First-principles data

According to r2SCAN, TcRh2 intermetallic (space group P6_3/mmc) has a crystallographic density D_x of 12.10 g/cm^3, a ΔE vs. competing phases of 58 meV/atom, an E_coh per atom of 5.83 eV per atom and an electronic DOS g(E_F) of 1.09 per eV per atom.
At the B3LYP level, cubic Na2S shows a calculated energy band gap of 3.98 eV.
At the r2SCAN+rVV10 level, Li4P2Se6 (space group P-31m) shows a heat of formation of -0.85 eV per atom.
According to HSE06, TlSbO2 (space group C2/m) has a calculated smallest valence-to-conduction band separation at the same k-point of 3.25 eV.
At the r2SCAN level, cubic Laves phase Co2Gd shows a heat of formation of -0.08 eV per atom.
According to r2SCAN, NaNO2 (space group Imm2) (+2.25% shear strain between [010] and [100]) (remark: doubtful) has a shortest bond length from Na to its first coordination sphere of 2.419 Å.
At the PBEsol level, AlGa2P2Sb (space group I-4m2) shows a wavenumber of the lowest-lying optical phonon at the Brillouin zone centre (negative if imaginary) of 64.73 cm⁻¹, an average κ_L at 300 K of 17.20 W/m-K, a lattice thermal conductivity perpendicular to the c axis at 300 K of 20.89 W/m-K and a mean κ_lat of the monoisotopic crystal at T = 300 K of 17.49 W/m-K.
According to rVV10, a sheet of GeBi2Te4 (space group R-3m) (2 layers) has a surface EA of 4.46 eV.
According to RPBE, SrAl2Ge2 (strontium aluminum germanide) (space group P-3m1) (on the lattice of CaAl2Ge2) has a DOS within ~0.2 eV of E_F of 0.129 states/eV per atom.
According to r2SCAN+U, Ba3FeOsO7 (space group I4mm) has a crystallographic density D_x of 7.27 g/cm^3 and a ΔE vs. competing phases of 7 meV/atom.
At the r2SCAN+U level, MnRuO4 (manganese ruthenium oxide) (space group Cmmm) shows a crystallographic density D_x of 6.07 g/cm^3, a ΔE vs. competing phases of 9 meV/atom and an electronic DOS g(E_F) of 0.26 per eV per atom.
According to r2SCAN+U, SrLaFeO4 (strontium lanthanum iron oxide) (space group I4mm) has a crystallographic density D_x of 6.04 g/cm^3.